First-principles data

Calculations on holes in tetragonal iridium tantalum oxide (IrTaO4) [I41md] with HSE06 with spin–orbit coupling yield a Seebeck coefficient at 600 K and a carrier concentration of 1e+18 cm⁻³ of 709 uV/K, a Seebeck coefficient at 600 K and a carrier concentration of 1e+19 cm⁻³ of 511 uV/K, a Seebeck coefficient at 600 K and a carrier concentration of 1e+20 cm⁻³ of 316 uV/K and a Seebeck coefficient at 600 K and a carrier concentration of 1e+21 cm⁻³ of 139 uV/K.

With HSE06 with spin–orbit coupling, we obtain for electron carriers in low-barium disilicate a Seebeck coefficient at 600 K and a carrier concentration of 1e+18 cm⁻³ of -485 uV/K, a Seebeck coefficient at 600 K and a carrier concentration of 1e+19 cm⁻³ of -289 uV/K and a Seebeck coefficient at 600 K and a carrier concentration of 1e+20 cm⁻³ of -120 uV/K.

Calculations on holes in orthorhombic yttrium platinum germanide (YPtGe2) [Immm] with r2SCAN with spin–orbit coupling (remark: The undoped crystal's own electrons and holes change the coefficient by 10 μV/K or more up to 10²¹ per cm³ at 300 K, up to 10²¹ at 600 K and up to 10²¹ at 900 K, and the second set's often at heavier doping and lower temperature too. Those values hang on the overlap, and on giving electrons and holes the same relaxation time. HSE06 gives these bands no gap) yield a Seebeck coefficient at 600 K and a carrier concentration of 1e+18 cm⁻³ of 5 uV/K, a Seebeck coefficient at 600 K and a carrier concentration of 1e+19 cm⁻³ of 5 uV/K, a Seebeck coefficient at 600 K and a carrier concentration of 1e+20 cm⁻³ of 5 uV/K and a Seebeck coefficient at 600 K and a carrier concentration of 1e+21 cm⁻³ of 8 uV/K.

Calculations on holes in orthorhombic LaPS [Pnma] with HSE06 with spin–orbit coupling yield a Seebeck coefficient at 600 K and a carrier concentration of 1e+18 cm⁻³ of 657 uV/K, a Seebeck coefficient at 600 K and a carrier concentration of 1e+19 cm⁻³ of 510 uV/K, a Seebeck coefficient at 600 K and a carrier concentration of 1e+20 cm⁻³ of 313 uV/K and a Seebeck coefficient at 600 K and a carrier concentration of 1e+21 cm⁻³ of 124 uV/K.